DFT results

LaYSb (space group I4/mmm, no. 139) | r2SCAN+rVV10 | states at Fermi level with spin-orbit coupling 0.71 per eV per atom